Simulation summary

[HSE06 hybrid DFT] Ca2N2S (C2/c): formation enthalpy = -1.09 eV/atom
[r2SCAN+U] trigonal ZnMnIrO6 (P-31c, trigonal): zinc phonon band centre = 148 1/cm, manganese phonon band centre = 325 1/cm, iridium phonon band centre = 200 1/cm, oxygen phonon band centre = 477 1/cm
[r2SCAN meta-GGA] Nb4C3As (P63/mmc): small-sphere absorption in water over the 400–700 nm range = 13 μm²/μm³, small-sphere absorption in water over the 700–1350 nm range = 3.2 μm²/μm³
[r2SCAN+U] Ba3CoSn2O9 (P-3m1): ratio of bulk to shear moduli (K/G) = 1.77, longitudinal elastic wave velocity (vl) = 6.23 km s⁻¹, speed of sound (transverse waves) = 3.54 km s⁻¹, mean sound velocity vm = 3.93 km s⁻¹, Debye temperature = 491 K, amorphous limit of the lattice thermal conductivity = 1.3 W m⁻¹ K⁻¹
[r2SCAN shifted to the HSE06 gap] cubic LiAlCr4S8 (F-43m, cubic): α at 589 nm (direct transitions only) = 0.00 per μm, maximum theoretical PV efficiency for a 0.5-micrometer-thick absorber (direct absorption only) = 5.9 %
[r2SCAN meta-GGA] Ti4PS5 (C2/m): bare Drude plasma energy = 3.16 eV, minimum unscreened plasma energy over polarizations = 1.89 eV, lowest volume plasmon energy Ep = 20.67 eV, total solar absorptance of an opaque surface = 56 %, luminous transmittance of a 10 nm thick film = 41 %, bandwidth of hyperbolic dispersion = 0.00 eV
[r2SCAN with HSE06 band edges] monoclinic FePS (P2_1/c, monoclinic), sulfur vacancy: donor level (1+/0) below Ec = 0.23 eV, acceptor level (0/1−) below Ec = 0.21 eV
[r2SCAN meta-GGA] CsPaH2F8 (P-3): distance to the convex hull = 49 meV/atom, cohesive energy of the solid = 4.66 eV/atom, mass per unit volume = 4.34 g/cm³, formation energy with SOC = -3.112 eV/atom
[r2SCAN meta-GGA] orthorhombic Ga2GeO5 (Pnnm, orthorhombic), inner-shell 3d electrons of Ge atoms, reference: germanium, in space group 227: binding energy with respect to the top of the valence band = 28.84 eV, shift in binding energy = -0.52 eV, initial-state contribution to the core-level shift = -1.79 eV, final-state contribution to the CLS = 1.27 eV
[r2SCAN meta-GGA] hexagonal Ti6Ge2Sb (P-62m, hexagonal): shear elastic modulus = 63.6 GPa, Young modulus = 164 GPa, Poisson's ratio (μ) = 0.29, mass per unit volume = 5.95 g/cm³, bulk modulus (K) = 131 GPa, A^U = 0.22
[r2SCAN meta-GGA] tetragonal Sc3ZrCu4 (P4/mmm, tetragonal): formation enthalpy = -0.23 eV/atom
[HSE06 + SOC] monoclinic BiSb3Te6 (Cm, monoclinic): undoped Seebeck coefficient at 300 K in the density-of-states scattering model = -148 μV K⁻¹, undoped Seebeck coefficient at 600 K in the density-of-states scattering model = -93 μV K⁻¹, undoped Seebeck coefficient at 900 K in the density-of-states scattering model = -80 μV K⁻¹